compound & space group & functional & net moment [μB per atom] \\
\hline
Mn$_{2}$VTe$_{4}$ & C2/m & r2SCAN & 1.57 \\
V$_{9}$Cr$_{3}$B$_{8}$ & P2/m & r2SCAN & 0.02 \\